With DFT-PBEsol, we obtain for Ni3(BO3)2 (Pnnm, no. 58) (remark: in its own antiferromagnetic order) a magnetic moment per formula unit of 0.00 μB.
Calculations on L12 MnNi3 with OFR2 yield a net moment of 5.07 μB/formula unit.
With r2SCAN+rVV10, we obtain for CrSnSe2 (P21/m, no. 11) a net magnetic moment of 0.00 μB per formula unit.
Calculations on CrFe2B3 (Amm2, no. 38) with DFT-PBE (remark: another spin order may be lower) yield a net moment per formula unit of 3.63 μB.
With r2SCANh, we obtain for Ba8Nb15AsO48 (Cm, no. 8) a magnetic moment of 0.00 μB/formula unit.
Calculations on GeSe3 (P21/m, no. 11) with optB86b-vdW yield a magnetic moment of 0.00 μB per formula unit.
With r2SCAN+rVV10, we obtain for TaFeRuIn (F-43m) a total magnetic moment per formula unit of 0.00 μB.
With DFT-r2SCAN, we obtain for Co2Cu3Au3 (P2/m, no. 10) (remark: another spin order may be lower) a net moment of 3.92 μB/formula unit.